{"compound": "Ca2MnAs2", "space_group": "Ibam", "system": "at 600 K", "method": "r2SCAN", "frequency below which heat is carried in 100 nm grains (50%) [cm-1]": 56, "frequency below which heat is carried in 100 nm grains (90%) [cm-1]": 151}
{"compound": "MgGeP2", "space_group": "I-42d", "system": "P on Ge's site", "method": "r2SCAN with HSE06 band edges", "emission width at 300 K (hole capture at charge 0) [eV]": 0.35}
{"compound": "TaNi2S3", "space_group": "P21/m", "method": "r2SCAN+rVV10", "exfoliation energy [meV/Å²]": 23.6, "exfoliation energy [meV/atom]": 70, "layer states at Fermi level [per eV per atom]": 0.64, "layer work function [eV]": 5.44, "layer thickness between outermost nuclei [Å]": 3.23}
{"compound": "NaInO2", "space_group": "R-3m", "system": "(10-11) surface, ending in half a plane of Na over O, from the bulk band edges", "method": "HSE06", "surface electron affinity [eV]": 2.29}
{"compound": "Ru3Ti5", "space_group": "P4/mmm", "method": "r2SCAN", "mean interband ε2 from 800 to 2500 nm": 31}
{"compound": "(110)-oriented cubic double perovskite GaSr2SbO6 surface", "system": "top layer a half-occupied layer of O, then Sr2GaSbO2, from the bulk band edges", "method": "r2SCAN", "surface electron affinity [eV]": 5.16}
{"compound": "AgRbS", "space_group": "P6_3/mmc", "method": "r2SCAN+rVV10 shifted to the HSE06 gap", "theoretical onset above band gap [eV]": 0.01, "onset of direct absorption at 10 per μm [eV]": 2.71, "direct absorption at 589 nm [per μm]": 6.2, "efficiency of an ideal solar cell 0.5 μm thick by direct absorption [%]": 32.2}
{"compound": "chalcopyrite CGSe", "system": "Ga 2p3/2", "method": "HSE06", "binding energy from the valence band top [eV]": 1114.30}
{"compound": "tetragonal Pd4S(100)/tetragonal CuAl2(211) junction", "method": "r2SCAN+rVV10", "work of separation [J/m²]": 4.15, "shortest distance across [Å]": 2.35, "contact potential [eV]": 0.77}
{"compound": "K3Tl3CaI8", "space_group": "R-3m", "method": "r2SCAN+rVV10", "volume [Å³/atom]": 44.7}
{"compound": "Mg2ZnTe3", "space_group": "P63/mcm", "method": "r2SCAN", "lowest optical phonon at the zone centre (negative if imaginary) [cm⁻¹]": 56.27, "mean lattice thermal conductivity at 300 K [W/(m K)]": 1.837, "lattice thermal conductivity across the c axis at 300 K [W/(m K)]": 1.758, "lattice thermal conductivity along the c axis at 300 K [W/(m K)]": 1.996, "mean lattice thermal conductivity at 300 K with a single isotope of each element [W/(m K)]": 1.862}
{"compound": "hexagonal dipotassium hexafluoromanganate", "method": "r2SCAN+U", "hole mass (in the ab plane) [m_e]": 16, "hole mass (along c) [m_e]": 32}